6H-Ba3O9SrTa2 was studied in HSE06, where its calculated bandgap energy equals 5.71 eV.
the (110) AlCuRhSc surface (F-43m) (8.7 Å film) was studied in r2SCAN, where its calculated bandgap energy equals 0.00 eV.
Cs2NpPd2Se4 (C2/m) was studied in HSE06, where its calculated bandgap energy equals 0.00 eV.
Within HSE06, Ag2GeMgO4 (I-4) is found to have a calculated bandgap energy of 1.98 eV.
Within HSE06, SnSr3Te4 (Pmm2) is found to have a calculated bandgap energy of 1.29 eV.
Within HSE06, Zn4SeS3 (P-43m) is found to have a calculated bandgap energy of 3.03 eV.
BeS2Se2Zn3 (R3m) was studied in HSE06, where its calculated bandgap energy equals 2.99 eV.
RbC2N2Br (C2/m) (-2.25% biaxial strain in the (001) plane) was studied in GW (G₀W₀@HSE06), where its calculated bandgap energy equals 8.63 eV.
thallium tetrathiophosphate (Pnma) (on the r2SCAN+rVV10 structure) was studied in G₀W₀@r2SCAN, plus r2SCAN's shift by spin-orbit coupling, where its calculated bandgap energy equals 2.93 eV. Measurements on it find a band gap of 2.0 eV (from S K emission and absorption edges, error 0.2 eV, X-ray emission and absorption).
Heusler Co2MnSn (+1.5% biaxial strain in the (111) plane, other dimensions held) was studied in BLYP, where its calculated bandgap energy equals 0.00 eV.
Within LDA, GeKMg3P4Rb (P2) (+1.2% uniaxial strain along [001]) is found to have a calculated bandgap energy of 0.78 eV.
Within HISS, Al2AsP (P-4m2) is found to have a calculated bandgap energy of 2.20 eV.
Within HSE06, Mg4Se5Zn (Cmc21) is found to have a calculated bandgap energy of 3.38 eV.
Within r2SCAN, B1 erbium arsenide (remark: 4f levels left out) is found to have a calculated bandgap energy of 0.00 eV.
Within HSEsol, K2PdSe10 (Pbam) is found to have a calculated bandgap energy of 1.63 eV.
TiGeO4 (P21) (2 + 2 superlattice) was studied in PBEsol, where its calculated bandgap energy equals 3.98 eV.
Within r2SCAN, AsBa2Cu (Fm-3m) is found to have a calculated bandgap energy of 0.57 eV.
Within r2SCAN, AlAu2Zr3 (Fd-3m) is found to have a calculated bandgap energy of 0.00 eV.
Within HSE06, AlInMgSe4 (I-4) is found to have a calculated bandgap energy of 2.89 eV.
Within r2SCANh, PbIn2SnO6 (R-3) is found to have a calculated bandgap energy of 3.08 eV.
Within HSE06, BaPd3S4 (Pm-3n) is found to have a calculated bandgap energy of 0.00 eV.
Ag2AlMgSe4 (I-4) was studied in r2SCAN+rVV10, where its calculated bandgap energy equals 0.00 eV.
BiO8Se2V (P21/c) was studied in vdW-DF2, where its calculated bandgap energy equals 2.37 eV.
Within HSE06, CsPdRhF6 (Imma) is found to have a calculated bandgap energy of 3.11 eV.